Simulation summary

Ir2InB (Cmcm), -0.5% uniaxial deformation along [010] by r2SCAN → longest In bond length in the first coordination shell 2.930 angstrom, mean strain normal to the load axis 0.150 %
K4InI3Br2 (C2/m), +3% uniaxial deformation along [010] by r2SCAN → longest In bond length in the first coordination shell 3.555 angstrom, mean strain normal to the load axis -0.314 %